Calculated properties

Task: estimate the hybrid DFT (HSE06) result for LaAgNiZn (space group R3m, No. 160).
Answer: volume of the unit cell (hexagonal axes) 247.0 Å³ and number of atoms in the cell 12

Task: estimate the WC result for CaRhAs (space group P2_13, No. 198).
Answer: unit cell volume (12 atoms) 256.9 Å³ and volume per atom 21.41 Å³

Task: estimate the DFT (r2SCAN) result for CaAl4 (space group I4/mmm, No. 139).
Answer: unit cell volume 210.4 Å³ and number of atoms in the cell 10

Q: What does PBE+U give for Cs2MnAs2O7 (space group Cc, No. 9)?
A: The unit cell volume is 1091 Å³ and the number of atoms in the cell is 48.

Task: estimate the DFT-PBE result for FePdB2 (space group Pmc2_1, No. 26).
Answer: cell volume V (8 atoms) 73.74 Å³

Task: estimate the DFT (r2SCAN) result for IrCo3 (space group C2/m, No. 12).
Answer: volume of the unit cell 96.28 Å³ and number of formula units Z 2

Q: What does rVV10 give for Fe3PdO (space group Pm-3m, No. 221)?
A: The unit cell volume is 59.98 Å³ and the number of formula units Z is 1.

Q: What does DFT (r2SCAN) give for Ba8Zn7Tc(CO3)8F16 (space group P-6, No. 174)?
A: The cell volume V (64 atoms) is 810.9 Å³ and the volume per atom is 12.67 Å³.

Task: estimate the DFT (r2SCAN) result for Rb2SnBr2I2 (space group I4/mmm, No. 139).
Answer: conventional cell volume 617.9 Å³ and number of formula units Z 2

Q: What does PET-OMAD-S (machine-learned potential) give for wurtzite MgSe?
A: The unit cell volume is 104.6 Å³ and the number of atoms in the cell is 4.

Q: What does r²SCAN0 give for Ba24AuZr5O36 (space group P1, No. 1)?
A: The unit cell volume (Z = 1) is 1220 Å³.

Q: What does vdW-DF3-opt1 give for Pd2Te3 (space group R-3m)?
A: The cell volume V (hexagonal axes) is 349.4 Å³ and the number of formula units Z is 3.

Q: What does DFT (r2SCAN) give for CsRbGe2F6 (space group Pm, No. 6)?
A: The conventional cell volume (10 atoms) is 212.6 Å³.

Task: estimate the DFT (r2SCAN) result for LaTa2NbN6 (space group C2/m, No. 12).
Answer: unit-cell volume 298.2 Å³ and number of atoms in the cell 20

Task: estimate the DFT (r2SCAN) result for K2NbO3(OH) (space group Pc, No. 7).
Answer: cell volume V 443.8 Å³ and number of formula units Z 4

Q: What does DFT-PBE give for RbBiF6 (space group R-3m)?
A: The unit cell volume (hexagonal axes, 24 atoms) is 470.6 Å³.

Q: What does DFT-PBEsol give for ScTiGe (space group P4/nmm, No. 129)?
A: The conventional cell volume is 107.9 Å³, the number of atoms in the cell is 6 and the volume per atom is 17.99 Å³.

Task: estimate the hybrid DFT (HSE06) result for KLi5F6 (space group C2/m, No. 12).
Answer: cell volume V (24 atoms) 247.2 Å³ and volume per atom 10.30 Å³

Q: What does DFT (r2SCAN) give for Hf2ZrGe2 (space group P4/mbm, No. 127)?
A: The cell volume is 189.5 Å³ and the number of atoms in the cell is 10.

Task: estimate the MS0 result for MoGe2 (space group P6_222, No. 180).
Answer: volume of the unit cell (9 atoms) 133.7 Å³ and volume per atom 14.86 Å³

Task: estimate the hybrid DFT (HSE06) result for MgWS4 (space group P2/c).
Answer: unit cell volume (Z = 2) 245.2 Å³

Task: estimate the DFT-PBEsol result for Sr2ZrTiO6 (space group P4/mmm, No. 123).
Answer: volume of the unit cell 129.9 Å³ and number of formula units Z 1

Task: estimate the DFT (r2SCAN) result for Lu2Y2GaN5 (space group R-3m).
Answer: unit cell volume (hexagonal axes) 391.6 Å³ and number of formula units Z 3

Task: estimate the BLYP result for ScRhNiGa (space group F-43m, No. 216).
Answer: cell volume V 245.0 Å³, number of atoms in the cell 16 and volume per atom 15.31 Å³

Q: What does PET-OMat-S (machine-learned potential) give for Y2Ni2Ga3 (space group C2/m, No. 12)?
A: The volume of the unit cell is 248.6 Å³, the number of formula units Z is 2 and the volume per atom is 17.75 Å³.

Q: What does DFT (r2SCAN) give for Gd3Hg5 (space group Cmcm, No. 63)?
A: The volume of the conventional unit cell (Z = 4) is 802.6 Å³ and the volume per atom is 25.08 Å³.

Task: estimate the DFT (r2SCAN) result for Na2CaBiH (space group P4/mmm).
Answer: unit cell volume (Z = 1) 112.6 Å³

Task: estimate the DFT (r2SCAN) result for HoNi4Zn8 (space group I4/mmm).
Answer: cell volume 354.6 Å³ and number of atoms in the cell 26

Task: estimate the r²SCAN+rVV10 result for DyGaSb2 (space group C222_1, No. 20).
Answer: volume of the conventional unit cell (Z = 4) 401.3 Å³ and volume per atom 25.08 Å³

Q: What does hybrid DFT (HSE06) give for V4Pt (space group R-3m, No. 166)?
A: The volume of the conventional unit cell (hexagonal axes, 15 atoms) is 199.3 Å³.

Q: What does MACE-MPA-0 (machine-learned potential) give for In2ScAlO6 (space group P4/mmm, No. 123)?
A: The unit cell volume (10 atoms) is 120.1 Å³ and the volume per atom is 12.01 Å³.

Q: What does WC give for NaBiW2O8 (space group I-4, No. 82)?
A: The unit cell volume (Z = 2) is 319.8 Å³.